Simulation summary

Q: What does optB86b-vdW give for Ba₈O₇ (space group Fm3̄m, cubic)?
A: The unit cell volume (Z = 4) is 1349 Å³.

Task: estimate the r2SCAN+rVV10 result for GaInNAs (space group R3m, rhombohedral).
Answer: unit cell volume (hexagonal axes) 215.7 Å³ and number of formula units Z 3

Task: estimate the BLYP result for calcium titanate (space group R3m, rhombohedral).
Answer: unit cell volume (hexagonal axes, 15 atoms) 184.6 Å³

Q: What does r2SCANh give for HfTi₇(CO₃)₁₆ (space group P1̄, triclinic)?
A: The unit-cell volume is 846.7 Å³, the number of formula units Z is 1 and the volume per atom is 11.76 Å³.

Task: estimate the r2SCAN+rVV10 result for Cs3HgCl5 (space group Pnma).
Answer: volume of the unit cell 1253 Å³ and number of atoms in the cell 36

Q: What does r2SCAN give for CsZr₂Te₃ (space group P6̄m2, hexagonal)?
A: The cell volume (Z = 1) is 188.7 Å³ and the volume per atom is 31.45 Å³.

Task: estimate the PET-OMat-S (machine-learned potential) result for orthorhombic chromium monoboride.
Answer: volume of the conventional unit cell (Z = 4) 66.66 Å³

Q: What does PBEsol give for In₃P₂As (space group P3m1, trigonal)?
A: The unit-cell volume (6 atoms) is 160.7 Å³.

Q: What does optB86b-vdW give for Heusler Pd₂ZrSn?
A: The conventional cell volume is 285.8 Å³ and the number of formula units Z is 4.

Task: estimate the PBEsol result for NbAl5 (space group R32).
Answer: unit-cell volume (hexagonal axes, 18 atoms) 288.9 Å³

Task: estimate the LDA result for Fe₂Co₂Pd (space group I4mm, tetragonal).
Answer: unit cell volume (Z = 2) 113.6 Å³ and volume per atom 11.36 Å³

Task: estimate the HSEsol result for ZrPtCoZn (space group I4̄m2, tetragonal).
Answer: unit-cell volume 121.7 Å³, number of atoms in the cell 8 and volume per atom 15.21 Å³

Q: What does PBE+D3 give for Cd5Zn3S7Se (space group R3m)?
A: The cell volume (hexagonal axes, 48 atoms) is 1131 Å³.

Task: estimate the r2SCAN result for HfSn3O8 (space group Cmmm).
Answer: unit cell volume (24 atoms) 293.5 Å³ and volume per atom 12.23 Å³

Q: What does r2SCAN give for W₃Co₂Si (space group Fd3̄m, cubic)?
A: The unit cell volume (Z = 16) is 1257 Å³ and the volume per atom is 13.09 Å³.

Task: estimate the r2SCAN+rVV10 result for BiPtO (space group P4/nmm, tetragonal).
Answer: cell volume (6 atoms) 107.6 Å³

Q: What does SevenNet-l3i5 (machine-learned potential) give for cubic perovskite potassium nickel trifluoride (space group Pm3̄m, cubic)?
A: The unit cell volume is 67.63 Å³, the number of atoms in the cell is 5 and the volume per atom is 13.53 Å³.

Task: estimate the PET-OMAD-S (machine-learned potential) result for MgZn2S3 (space group P-4m2).
Answer: volume of the unit cell (12 atoms) 243.2 Å³ and volume per atom 20.27 Å³

Q: What does PBE give for Cd₂HgSeTe₂ (space group I4̄m2, tetragonal)?
A: The volume of the conventional unit cell is 408.0 Å³ and the number of formula units Z is 2.

Task: estimate the PBEsol+D3 result for RbCsTe (space group P4/nmm).
Answer: unit cell volume (Z = 2) 285.3 Å³

Task: estimate the r2SCAN result for YGeTe3 (space group C2/m).
Answer: volume of the unit cell 720.4 Å³ and number of formula units Z 4

Q: What does r2SCAN give for Ca₆WMoO₁₂ (space group R3, rhombohedral)?
A: The conventional cell volume (hexagonal axes) is 797.4 Å³ and the number of formula units Z is 3.

Q: What does SevenNet-0 (machine-learned potential) give for YSc₂Al₂N₅ (space group Immm, orthorhombic)?
A: The conventional cell volume (Z = 2) is 224.6 Å³ and the volume per atom is 11.23 Å³.

Task: estimate the PET-OMAD-S (machine-learned potential) result for MgZn2S2Se (space group P3m1).
Answer: unit cell volume 127.7 Å³ and number of atoms in the cell 6